{"formula": "Li2PaPuSe4", "sg": "P2/m", "xc": "DFT (r2SCAN)", "Drude plasma frequency [eV]": 0.95, "vF,rms [×10⁵ m/s]": 1.56, "resistivity–mean free path product (ρλ) [×10⁻¹⁶ Ω m²]": 90.3, "smallest intraband plasma frequency [eV]": 0.58, "ħω_p (max) [eV]": 1.27, "ρ0λ along the best axis [×10⁻¹⁶ Ω m²]": 48.0}
{"formula": "Sc4In3N7", "sg": "R3m", "xc": "PET-OMat-S (machine-learned potential)", "lowest optical phonon frequency at Γ (imaginary shown as negative) [cm^-1]": 62.16, "κl,avg (300 K) [W/mK]": 6.399, "lattice contribution to the thermal conductivity normal to the c axis at room temperature [W/mK]": 7.282, "phonon thermal conductivity along the c-axis at room temperature [W/mK]": 4.634, "orientation-averaged phonon thermal conductivity at room temperature for isotopically pure material [W/mK]": 6.402}
{"formula": "Ga₃In₂Mg₃", "sg": "Immm", "xc": "SG4", "density of states N(E) averaged over approximately EF ± 0.2 eV [states/eV per atom]": 0.388}
{"formula": "P-43m Cu3TaS4(110) on Fd-3m MgAl2O4(110)", "xc": "r2SCAN+rVV10 with HSE06 band edges", "VBO (Cu₃TaS₄ − MgAl₂O₄) [eV]": 3.49, "CBO (Cu₃TaS₄ − MgAl₂O₄) [eV]": -0.928}
{"formula": "KO₆PaTe", "sg": "P3̄1c", "xc": "DFT (r2SCAN)", "CBM effective mass [m₀]": 36.00}
{"formula": "ClOSb", "sg": "P4/nmm", "xc": "r2SCAN+D4", "median optical excitation energy [eV]": 6.011}
{"formula": "Zr2MnFe", "sg": "P4/mmm", "xc": "DFT (r2SCAN)", "unscreened Drude ħω_p [eV]": 5.69, "lowest of the three principal unscreened plasma energies [eV]": 5.55, "position of the lowest plasmon resonance [eV]": 16.61, "solar-weighted absorptance of an optically thick sample [%]": 42, "T_vis of a 10 nm film [%]": 32, "hyperbolic window width [eV]": 0.00}
{"formula": "C9H8O4S", "sg": "P-1", "case": "H vacancy, site 2i at 0.37 0.62 0.95, in equilibrium with the phases into which the crystal would decompose", "xc": "r2SCAN+rVV10 with HSE06 band edges", "remark": "further charges may be stable", "formation energy in the -1 charge state with the Fermi level at the valence band maximum [eV]": 2.60}
{"formula": "Au₃GeMg₄", "sg": "P4/mmm", "xc": "DFT (r2SCAN)", "Drude plasma frequency [eV]": 8.13, "vF,rms [×10⁵ m/s]": 12.5, "resistivity–mean free path product (ρλ) [×10⁻¹⁶ Ω m²]": 9.77, "smallest intraband plasma frequency [eV]": 7.18, "ħω_p (max) [eV]": 8.57, "ρ0λ along the best axis [×10⁻¹⁶ Ω m²]": 9.00}
{"formula": "Cs3SO4F", "sg": "P-43m", "xc": "CAM-B3LYP", "theoretical largest energy gap near the Fermi level [eV]": 9.258, "theoretical HOMO-LUMO gap [eV]": 9.258}
{"formula": "SmHoY2N4", "sg": "P2/m", "xc": "DFT (r2SCAN)", "b-axis hole mass mh,b [m₀]": 0.47, "mh* along [101] [m₀]": 0.50, "mh* along [101̄] [m₀]": 0.54}
{"formula": "ordered Sc₀.₇₅Al₀.₂₅N", "sg": "Pm3̄m", "case": "at 8 GPa", "xc": "DFT (PBEsol)", "lowest optical phonon frequency at Γ (imaginary shown as negative) [cm^-1]": 114.6}
{"formula": "MgCl₂·H₂O", "sg": "Pnma", "xc": "GW (G₀W₀@r2SCAN)", "theoretical minimum direct band gap [eV]": 9.03, "VBM quasiparticle weight Z": 0.82, "QP renormalization factor Z_CBM": 0.87}
{"formula": "Au₅Y₂Zn₅", "sg": "Pmmm", "xc": "DFT (r2SCAN)", "R at λ = 450 nm [%]": 42, "R at λ = 550 nm [%]": 52, "R at λ = 633 nm [%]": 67, "R at λ = 650 nm [%]": 68}
{"formula": "BaSrF4", "sg": "P4/mmm", "xc": "DFT (r2SCAN)", "cV(298 K) [J g⁻¹ K⁻¹]": 0.457}
{"formula": "CeCl₂Se₂Tl₂", "sg": "I4/mmm", "xc": "r2SCAN+rVV10", "NN Ce–Cl separation [Å]": 2.66, "NN Ce–Se separation [Å]": 2.78, "NN Tl–Cl separation [Å]": 3.15}